Within r²SCAN, a neutral palladium vacancy (VPd) in orthorhombic YPdGa (Pnma) (under palladium-rich conditions) is found to have an energy of formation of 2.50 eV.
A neutral Cd-on-Zn antisite in Mg2CdZnTe4 (Amm2) (48-atom cell, from the pure elements) was studied in LDA (remark: doubtful: it includes the strain energy of another functional's geometry), where its energy of formation equals -0.16 eV.
A neutral antimony vacancy (VSb) in triclinic AuSbS<sub>2</sub> (P-1) (vs. pure elements, 32 atoms/cell) was studied in r2SCAN+D3(BJ), where its energy of formation equals 2.22 eV.
Within mBEEF, a neutral aluminum vacancy (VAl) (next to 8 Al and 4 Mo) in tetragonal Mo<sub>2</sub>RuAl<sub>5</sub> (P4/mmm) (vs. pure elements, 32 atoms/cell) (remark: doubtful: it includes the strain energy of another functional's geometry) is found to have an energy of formation of 1.60 eV.
A neutral barium vacancy (VBa) in monoclinic BaZnIn (C2/m) (vs. pure elements, 24 atoms/cell) was studied in r²SCAN, where its energy of formation equals 2.13 eV.
A neutral La interstitial in LaPtAlSi2 (I4mm) (45-atom cell, from the pure elements) was studied in r2SCAN-L (remark: doubtful: it includes the strain energy of another functional's geometry), where its energy of formation equals 4.15 eV.
A neutral hydrogen interstitial (H<sub>i</sub>) in monoclinic YZr<sub>5</sub>N<sub>6</sub> (C2/m) (vs. pure elements, 36 atoms/cell) was studied in r²SCAN, where its energy of formation equals 1.27 eV.
A neutral germanium vacancy (VGe) in tetragonal LaPdZnGe<sub>2</sub> (I-4m2) (vs. pure elements, 25 atoms/cell) was studied in rev-vdW-DF2 (remark: doubtful: it includes the strain energy of another functional's geometry), where its energy of formation equals 1.23 eV.